Computed values

InAlN2 (I-42d) was studied in DFT-PBE, where its volume of the unit cell equals 208.8 Å³, its number of formula units Z equals 4 and its volume per atom equals 13.05 Å³.
beta-gallium(III) selenide was studied in DFT (r2SCAN), where its volume of the unit cell equals 503.1 Å³ and its number of formula units Z equals 4.
Within r2SCAN+U, Li4MnSbO6 (C2) is found to have a volume of the unit cell of 223.2 Å³ and a number of formula units Z of 2.
Within HSE06+D3(BJ), NbBrCl (P3m1) (remark: doubtful: the cells may be in different spin or electronic states, so their differences needn't come from the stated change) is found to have a volume of the unit cell (3 atoms) of 59.39 Å³.
Within DFT (LDA), K4PCl (R-3m) (remark: doubtful: it relaxed to a cell whose proportions differ from the given one's by over 8%) is found to have a volume of the unit cell (hexagonal axes) of 592.8 Å³ and a number of atoms in the cell of 18.
Within N12, InPd4Sb3 (Imm2) is found to have a volume of the unit cell (Z = 2) of 317.2 Å³ and a volume per atom of 19.83 Å³.
Within PET-OMAD-S (machine-learned potential), BaMgGe (F-43m) is found to have a volume of the unit cell of 379.9 Å³, a number of formula units Z of 4 and a volume per atom of 31.66 Å³.
Within PET-OMat-S (machine-learned potential), antifluorite Mg2Sn (Fm-3m) is found to have a volume of the unit cell of 315.1 Å³, a number of formula units Z of 4 and a volume per atom of 26.26 Å³.
Within CHGNet 0.3.0 (machine-learned potential), Y2In2GaN5 (R-3m) is found to have a volume of the unit cell (hexagonal axes) of 392.2 Å³, a number of formula units Z of 3 and a volume per atom of 13.07 Å³.
Within DFT (r2SCAN), Zn11In3 (Immm) is found to have a volume of the unit cell (Z = 2) of 486.4 Å³.
Within hybrid DFT (HSE06), Cs2Li2ThO4 (C2/m) is found to have a volume of the unit cell of 316.9 Å³ and a number of formula units Z of 2.
Within DFT-PBEsol, Ga3AlO6 (Cm) is found to have a volume of the unit cell of 206.8 Å³ and a number of formula units Z of 2.
ThPtSb (P63mc) was studied in DFT (r2SCAN), where its volume of the unit cell equals 150.2 Å³ and its number of formula units Z equals 2.
CsVS2O8 (C2/m) was studied in DFT-PBEsol, where its volume of the unit cell (Z = 2) equals 368.9 Å³.
ordered In0.5Ga0.5Sb (P3m1) was studied in DFT-PBEsol, where its volume of the unit cell (4 atoms) equals 126.3 Å³.
Within r2SCAN+D3(BJ), ZrTi2Sn2Se10 (C2/m) is found to have a volume of the unit cell of 738.4 Å³, a number of atoms in the cell of 30 and a volume per atom of 24.61 Å³.